{"formula": "MnGe₂Se₄", "sg": "R-3m", "case": "temperature: 300 K", "xc": "r2SCAN+rVV10", "remark": "metallic, and in good metals electrons carry most of the heat; the lattice part leaves out scattering by electrons, so may be too high", "lattice contribution to the thermal conductivity [W/(m·K)]": 4.0, "lattice thermal conductivity κ_l in the absence of isotopic disorder [W/(m·K)]": 4.1, "lattice contribution to the thermal conductivity with 100 nm grains [W/(m·K)]": 3.1, "lattice thermal diffusivity [mm²/s]": 2.2, "isochoric heat capacity per unit volume [MJ/(m³ K)]": 1.82, "heat-capacity-weighted anharmonic phonon linewidth as a percentage of frequency": 1.4}
{"formula": "BaSrAuSi₃ (barium strontium gold silicide)", "sg": "Fmmm", "xc": "r²SCAN", "Ba-site V_zz [×10²¹ V/m²]": -4.31, "Ba quadrupolar asymmetry parameter η_Q": 0.51, "modulus of the barium nuclear quadrupole coupling e²Qq/h [MHz]": 24.6, "highest Ba NQR frequency [MHz]": 12.8, "Sr-site V_zz [×10²¹ V/m²]": -2.45, "Sr quadrupolar asymmetry parameter η_Q": 0.18}
{"formula": "6H-Ba₃YIr₂O₉", "xc": "r²SCAN", "remark": "without LO-TO splitting", "highest Γ-point phonon frequency [cm⁻¹]": 788}
{"formula": "RbLa₂NbO₆ (rubidium lanthanum niobium oxide)", "sg": "C2/m", "xc": "r²SCAN", "effective hole mass parallel to b [m_0]": 3.8, "effective mass of holes in the a direction [m_0]": 7.2, "hole effective mass perpendicular to the ab plane [m_0]": 40}
{"formula": "BaLa₂Co intermetallic", "sg": "C2/m", "xc": "r²SCAN", "energy above hull (E_hull) [meV/atom]": 89, "E_coh [eV per atom]": 3.61, "D_calc [g cm⁻³]": 5.28}
{"formula": "HfPtGa intermetallic", "sg": "P-62m", "xc": "r²SCAN", "450 nm reflectance [%]": 53, "550 nm reflectance [%]": 52, "633 nm reflectance [%]": 48, "650 nm reflectance [%]": 48}
{"formula": "La₂RhPdAs₂O₂", "sg": "P-4m2", "xc": "r²SCAN", "real permittivity ε′ at 633 nm": 9.4, "imaginary part of the relative permittivity at 633 nm": 3.5}
{"formula": "zirconium fluoride (ZrF₄)", "sg": "P-1", "xc": "r²SCAN", "bulk/shear modulus ratio": 1.99, "longitudinal sound velocity [km s⁻¹]": 5.42, "S-wave velocity V_S [km s⁻¹]": 2.97, "mean acoustic wave velocity [km s⁻¹]": 3.31, "Debye temperature [K]": 426, "κ_L,min [W/(m·K)]": 1.2}
{"formula": "Nb₅Al₃ intermetallic", "sg": "Cmmm", "case": "lattice parameters set to Nb₅In₃ values", "xc": "r²SCAN", "remark": "without LO-TO splitting", "highest Γ-point phonon frequency [cm⁻¹]": 270}
{"formula": "K₂CrSe₂ (potassium chromium selenide)", "sg": "Ibam", "xc": "r2SCAN+rVV10", "remark": "not the ground state", "net magnetization [Bohr magnetons per atom]": 0.8}
{"formula": "HoRh₂B₂C", "sg": "I4/mmm", "xc": "r²SCAN", "heat of formation [eV per atom]": -0.7}
{"formula": "Pd3AuGa2", "sg": "Ibam", "xc": "r²SCAN", "average interband dielectric loss factor ε″ over the 800–2500 nm band": 20}
{"formula": "Ca₂ZnO₃ (calcium zinc oxide)", "sg": "C2/m", "xc": "r²SCAN", "average Ca-site bond length (6 nearest neighbors) [Å]": 2.344}
{"formula": "SnPbSb2O4ICl", "sg": "Amm2", "case": "1 + 1 superlattice", "xc": "HSE", "cell volume per atom [A^3/atom]": 21}
{"formula": "CsFe₂PdCl₈ (cesium iron palladium chloride)", "sg": "C2/m", "xc": "r2SCAN+U+rVV10", "Cs-site V_zz [×10²¹ V/m²]": 5.98, "Cs quadrupolar asymmetry parameter η_Q": 0.63, "modulus of the cesium nuclear quadrupole coupling e²Qq/h [MHz]": 0.496, "highest Cs NQR frequency [MHz]": 0.102, "Fe-site V_zz [×10²¹ V/m²]": -4.00, "Fe quadrupolar asymmetry parameter η_Q": 0.97}
{"formula": "Ga₂NP", "sg": "P3m1", "case": "+1.2% biaxial strain parallel to (10-10)", "xc": "r²SCAN", "remark": "doubtful", "electron-phonon coupling constant λ": 0.141, "electron mean free path at 300 K [nm]": 32.42}